First-principles data

Na4GeSe4·14H2O (C2)
functional: r²SCAN+rVV10
field gradient Vzz (Ge): 1.52 ×10²¹ V/m²
field gradient's asymmetry (Ge): 0.47
quadrupole coupling size (Ge): 7.22 MHz
highest NQR line (Ge): 1.18 MHz